We ran r2SCAN+rVV10 on Pd3Y2Te3 in Cc and found that its shear modulus is 31 GPa and its Young's modulus is 81 GPa.